Computed values

Within r2SCAN, Co2NiAl3 in No. 123 is found to have a calculated electronic band gap of 0.00 eV.
Within r2SCAN+rVV10, CsTa7Mo2N10 in No. 187 is found to have a magnetization M of 0.00 μ_B/atom.
Within r2SCAN, NbPdCu2 in No. 59 is found to have an absorptive part ε2 of the interband dielectric function averaged from 800 to 2500 nm of 32.
Within r2SCAN+rVV10, Fr2PuO5 in No. 123 is found to have a nearest-neighbour bond length d(Pu–O) of 1.87 angstrom and a nearest-neighbour bond length d(Fr–O) of 3.26 angstrom.
Within r2SCAN, La3Ga2Al in No. 123 is found to have a magnitude of the Al quadrupole coupling constant of 0.264 MHz and a maximum aluminum nuclear quadrupole resonance (NQR) frequency of 0.079 MHz.
C-type lutetium pyrosilicate was studied in r2SCAN, where its E_hull equals 0.0 meV/atom, its crystal binding energy relative to isolated atoms equals 6.93 eV atom⁻¹ and its density equals 6.24 g/cm³. In the lab, Lu2Si2O7 (C2/m) shows a density of 6.23 g/cm³ (thortveitite type, monoclinic).
Within r2SCAN, TiPt6Si4 in No. 187 is found to have a lowest zone-center optical phonon frequency (negative if imaginary) of 32.52 cm-1.
IrBr2F2 in No. 65 was studied in r2SCAN+rVV10, where its nearest-neighbour bond length d(Ir–F) equals 1.94 angstrom and its nearest-neighbour bond length d(Ir–Br) equals 2.45 angstrom.
Within r2SCAN, AgMgP2O7 in C2 is found to have an electron DOS mass mde of 9.6 m_e, a CB effective density of states at room temperature of 7.4e+20 per cm³, an E(next same-spin CB) − E(lowest CB) of 4.72 eV, a hole mass of 13 m_e, a hole density-of-states effective mass of 13 m_e and an effective density of states in the valence band at room temperature of 1.2e+21 per cm³.
Na on Cd's site in Na6CdCl8 in Fm-3m (in the growth that favours it most) was studied in r2SCAN with HSE06 band edges (remark: further charges may be stable), where its energy of defect formation with the Fermi level at the gap centre equals 0.48 eV.
Within r2SCAN, the (111) surface plane of Zn2Ti3O8 in No. 12 (O-terminated, with O and Ti beneath) is found to have a directionally averaged tensile surface stress of 0.0 N/m.
NaF (110) with a Cr (110) overlayer was studied in r2SCAN+rVV10 (remark: this method failed a lab check: a work of adhesion's change between two substrates), where its ideal work of separation equals 0.91 J/m², its effective work of adhesion min(W_sep, 2γ_metal) equals 0.91 J/m² and its contact angle θ equals 135 degrees.
Within PBEsol, Zr3Si3N8 in R-3m is found to have an E_f of -1.10 eV atom⁻¹.
Within r2SCAN+rVV10, La4IrPSe2 in No. 10 is found to have a La 5d projected DOS at the Fermi level (states/eV per La atom) of 1.13, a La 4f projected DOS at the Fermi level (states/eV per La atom) of 0.097, an Ir 5d projected DOS at the Fermi level (states/eV per Ir atom) of 0.24, a P 3p projected DOS at the Fermi level (states/eV per P atom) of 0.11 and a Se 4p projected DOS at the Fermi level (states/eV per Se atom) of 0.071.
Within r2SCAN, Al2TeO6 in P42/mnm is found to have an average Bader charge of Al of 2.60 e, an average Bader charge of Te of 3.51 e and an average Bader charge of O of -1.45 e.
The (110) surface plane of BiIn2Te4 in No. 126 (terminated by a half-occupied layer of Bi, with Te beneath, from the bulk band edges) was studied in r2SCAN+rVV10, where its conduction band minimum below the vacuum level equals 3.83 eV.